DFT results

Crystal, Space group, Theory, Result
C₆H₄CsNO₃, P2₁/c, r2SCAN+rVV10, EFG V_zz (Cs) -6.96 ×10²¹ V/m²; quadrupole asymmetry parameter for cesium 0.72; absolute value of the nuclear quadrupole coupling constant of cesium 0.577 MHz; highest zero-field quadrupole resonance frequency of the Cs nuclei 0.117 MHz; EFG V_zz (N) -3.62 ×10²¹ V/m²; quadrupole asymmetry parameter for nitrogen 0.79
TiRh₄Zn₂Si, P4/mmm, r2SCAN meta-GGA, EFG V_zz (Ti) 0.62 ×10²¹ V/m²; quadrupole asymmetry parameter for titanium 0.00; absolute value of the nuclear quadrupole coupling constant of titanium 3.69 MHz; highest zero-field quadrupole resonance frequency of the Ti nuclei 0.791 MHz; EFG V_zz (Rh) -1.81 ×10²¹ V/m²; quadrupole asymmetry parameter for rhodium 0.86
SrCa₅Sb₄, C2/m, r2SCAN+rVV10, EFG V_zz (Sr) 6.31 ×10²¹ V/m²; quadrupole asymmetry parameter for strontium 0.44; absolute value of the nuclear quadrupole coupling constant of strontium 46.5 MHz; highest zero-field quadrupole resonance frequency of the Sr nuclei 7.63 MHz
HfSiAs, P4/nmm, r2SCAN meta-GGA, EFG V_zz (As) 6.85 ×10²¹ V/m²; quadrupole asymmetry parameter for arsenic 0.00; absolute value of the nuclear quadrupole coupling constant of arsenic 51.5 MHz; highest zero-field quadrupole resonance frequency of the As nuclei 25.8 MHz
Ba₂Au₅Bi₃, Ibam, r2SCAN+rVV10, EFG V_zz (Ba) 1.32 ×10²¹ V/m²; quadrupole asymmetry parameter for barium 0.37; absolute value of the nuclear quadrupole coupling constant of barium 7.53 MHz; highest zero-field quadrupole resonance frequency of the Ba nuclei 3.85 MHz
Sr₂Pt₆AlP, R3̄m, r2SCAN meta-GGA, EFG V_zz (Sr) -2.41 ×10²¹ V/m²; quadrupole asymmetry parameter for strontium 0.00; absolute value of the nuclear quadrupole coupling constant of strontium 17.7 MHz; highest zero-field quadrupole resonance frequency of the Sr nuclei 2.96 MHz; EFG V_zz (Al) -4.58 ×10²¹ V/m²; quadrupole asymmetry parameter for aluminum 0.00
Ti₄AsN₂, Cmcm, r2SCAN meta-GGA, EFG V_zz (As) -6.09 ×10²¹ V/m²; quadrupole asymmetry parameter for arsenic 0.47; absolute value of the nuclear quadrupole coupling constant of arsenic 45.8 MHz; highest zero-field quadrupole resonance frequency of the As nuclei 23.7 MHz; EFG V_zz (N) -1.23 ×10²¹ V/m²; quadrupole asymmetry parameter for nitrogen 0.71
PdPt₂Bi₄, C2/m, r2SCAN+rVV10, EFG V_zz (Pd) -6.28 ×10²¹ V/m²; quadrupole asymmetry parameter for palladium 0.16; absolute value of the nuclear quadrupole coupling constant of palladium 100 MHz; highest zero-field quadrupole resonance frequency of the Pd nuclei 29.9 MHz
SrMgPd₂In₄, Amm2, r2SCAN meta-GGA, EFG V_zz (Sr) 4.92 ×10²¹ V/m²; quadrupole asymmetry parameter for strontium 0.35; absolute value of the nuclear quadrupole coupling constant of strontium 36.3 MHz; highest zero-field quadrupole resonance frequency of the Sr nuclei 5.99 MHz; EFG V_zz (Mg) -1.42 ×10²¹ V/m²; quadrupole asymmetry parameter for magnesium 0.87
Ti₄ON, I4₁md, r2SCAN meta-GGA, EFG V_zz (O) 0.71 ×10²¹ V/m²; quadrupole asymmetry parameter for oxygen 0.26; absolute value of the nuclear quadrupole coupling constant of oxygen 0.442 MHz; highest zero-field quadrupole resonance frequency of the O nuclei 0.131 MHz; EFG V_zz (N) 0.26 ×10²¹ V/m²; quadrupole asymmetry parameter for nitrogen 0.22
TlCu₆S₄, I4/mmm, r2SCAN meta-GGA, EFG V_zz (Tl) -0.15 ×10²¹ V/m²; quadrupole asymmetry parameter for thallium 0.00
pyrochlore Y₂Ge₂O₇, Fd3̄m, r2SCAN meta-GGA, EFG V_zz (Y) -13.3 ×10²¹ V/m²; quadrupole asymmetry parameter for yttrium 0.00; EFG V_zz (Ge) 1.43 ×10²¹ V/m²; quadrupole asymmetry parameter for germanium 0.00; absolute value of the nuclear quadrupole coupling constant of germanium 6.76 MHz; highest zero-field quadrupole resonance frequency of the Ge nuclei 1.13 MHz
TiPd2Au, Pmmn, r2SCAN meta-GGA, EFG V_zz (Ti) 2.18 ×10²¹ V/m²; quadrupole asymmetry parameter for titanium 0.20; absolute value of the nuclear quadrupole coupling constant of titanium 13.0 MHz; highest zero-field quadrupole resonance frequency of the Ti nuclei 2.77 MHz; EFG V_zz (Pd) -1.07 ×10²¹ V/m²; quadrupole asymmetry parameter for palladium 0.02
Cs₃VF₆, P2₁/c, r2SCAN+U, EFG V_zz (V) 8.54 ×10²¹ V/m²; quadrupole asymmetry parameter for vanadium 0.06; absolute value of the nuclear quadrupole coupling constant of vanadium 10.7 MHz; highest zero-field quadrupole resonance frequency of the V nuclei 2.30 MHz
V4CrMn5, P4/mmm, r2SCAN meta-GGA, EFG V_zz (Cr) -1.69 ×10²¹ V/m²; quadrupole asymmetry parameter for chromium 0.00; absolute value of the nuclear quadrupole coupling constant of chromium 6.14 MHz; highest zero-field quadrupole resonance frequency of the Cr nuclei 3.07 MHz
NbCrIr₆, P6̄m2, r2SCAN meta-GGA, EFG V_zz (Nb) -2.94 ×10²¹ V/m²; quadrupole asymmetry parameter for niobium 0.00; absolute value of the nuclear quadrupole coupling constant of niobium 22.8 MHz; highest zero-field quadrupole resonance frequency of the Nb nuclei 3.79 MHz; EFG V_zz (Cr) -0.87 ×10²¹ V/m²; quadrupole asymmetry parameter for chromium 0.00
Pd₂VAl, P4/mmm, r2SCAN meta-GGA, EFG V_zz (Pd) 1.52 ×10²¹ V/m²; quadrupole asymmetry parameter for palladium 0.00; absolute value of the nuclear quadrupole coupling constant of palladium 24.2 MHz; highest zero-field quadrupole resonance frequency of the Pd nuclei 7.27 MHz; EFG V_zz (V) -1.99 ×10²¹ V/m²; quadrupole asymmetry parameter for vanadium 0.00
MgCo₃MnO₈, C2, r2SCAN+U, EFG V_zz (Mg) -1.28 ×10²¹ V/m²; quadrupole asymmetry parameter for magnesium 0.92; absolute value of the nuclear quadrupole coupling constant of magnesium 6.14 MHz; highest zero-field quadrupole resonance frequency of the Mg nuclei 1.64 MHz; EFG V_zz (Mn) 1.65 ×10²¹ V/m²; quadrupole asymmetry parameter for manganese 0.39
maricite-type NaMnPO₄, -, r2SCAN+U, EFG V_zz (Na) -1.09 ×10²¹ V/m²; quadrupole asymmetry parameter for sodium 0.92; absolute value of the nuclear quadrupole coupling constant of sodium 2.73 MHz; highest zero-field quadrupole resonance frequency of the Na nuclei 1.55 MHz; EFG V_zz (Mn) -6.66 ×10²¹ V/m²; quadrupole asymmetry parameter for manganese 0.89
CaMgNiGe₂, I4̄m2, r2SCAN meta-GGA, EFG V_zz (Ca) 0.49 ×10²¹ V/m²; quadrupole asymmetry parameter for calcium 0.00; absolute value of the nuclear quadrupole coupling constant of calcium 0.479 MHz; highest zero-field quadrupole resonance frequency of the Ca nuclei 0.103 MHz; EFG V_zz (Mg) -0.20 ×10²¹ V/m²; quadrupole asymmetry parameter for magnesium 0.00
La₂Ni₄AsP₃, P4̄m2, r2SCAN meta-GGA, EFG V_zz (La) 1.17 ×10²¹ V/m²; quadrupole asymmetry parameter for lanthanum 0.09; absolute value of the nuclear quadrupole coupling constant of lanthanum 5.81 MHz; highest zero-field quadrupole resonance frequency of the La nuclei 1.24 MHz; EFG V_zz (As) -14.0 ×10²¹ V/m²; quadrupole asymmetry parameter for arsenic 0.00
Ba₅NbN₅, Pbcm, r2SCAN meta-GGA, EFG V_zz (Nb) -5.81 ×10²¹ V/m²; quadrupole asymmetry parameter for niobium 0.74; absolute value of the nuclear quadrupole coupling constant of niobium 44.9 MHz; highest zero-field quadrupole resonance frequency of the Nb nuclei 7.15 MHz
TaCu₅Zn₄, P4/mmm, r2SCAN meta-GGA, EFG V_zz (Ta) 14.1 ×10²¹ V/m²; quadrupole asymmetry parameter for tantalum 0.00; absolute value of the nuclear quadrupole coupling constant of tantalum 1083 MHz; highest zero-field quadrupole resonance frequency of the Ta nuclei 232 MHz
Y₂Pd₄AlSn₃, P4̄m2, r2SCAN meta-GGA, EFG V_zz (Y) 2.74 ×10²¹ V/m²; quadrupole asymmetry parameter for yttrium 0.62; EFG V_zz (Al) -1.19 ×10²¹ V/m²; quadrupole asymmetry parameter for aluminum 0.00; absolute value of the nuclear quadrupole coupling constant of aluminum 4.22 MHz; highest zero-field quadrupole resonance frequency of the Al nuclei 1.27 MHz